Computed values

CuHg2InSe4 [I-4]; LDA; lowest zone-center optical phonon frequency (negative if imaginary) 30.67 1/cm
Tl2IrBr2Cl4 [C2/m]; r2SCAN+rVV10; barycentre of the filled part of the Br 4p band referenced to the Fermi energy -2.37 eV; Cl 3p PDOS per atom integrated over occupied states 5.3; barycentre of the filled part of the Cl 3p band referenced to the Fermi energy -2.80 eV
YCuGa [C2/m]; r²SCAN; EFG Vzz (Y) 3.04 ×10²¹ V/m²; asymmetry parameter of the electric field gradient at Y 0.27; EFG Vzz (Cu) 4.08 ×10²¹ V/m²; asymmetry parameter of the electric field gradient at Cu 0.16; magnitude of CQ(Cu) 21.7 MHz; frequency of the uppermost Cu NQR line 10.9 MHz
La2PdSn3 [Cm]; r²SCAN; imaginary part of the interband dielectric function at 0.5 eV 79; imaginary part of the interband dielectric function at 0.75 eV 56; imaginary part of the interband dielectric function at 1 eV 42; imaginary part of the interband dielectric function at 1.25 eV 28; imaginary part of the interband dielectric function at 1.5 eV 26; imaginary part of the interband dielectric function at 2 eV 21
AlN, Zr–vacancy complex (Zr_Al–V_N); HSE; trap level Et − Ev (0/1-) 4.21 eV; trap depth Ec − Et (0/1-) 1.39 eV; trap level Et − Ev (1-/2-) 4.84 eV; trap depth Ec − Et (1-/2-) 0.76 eV
LuVO3 perovskite, neutral O vacancy (Vac_O), lattice site 8d, (x, y, z) = (0.19, 0.56, 0.69), μ_O at the O-rich limit; r2SCAN+U; change in total magnetic moment 2 μ_B
Fe3Ir5 [P2/m]; MACE-MPA-0 (machine-learned potential); V/N 13.7 Å^3/atom
SrNi5Sb3 [Cmcm]; r²SCAN; C_abs/V of a small sphere in water (400–700 nm) 27 μm²/μm³; C_abs/V of a small sphere in water (700–1350 nm) 6.2 μm²/μm³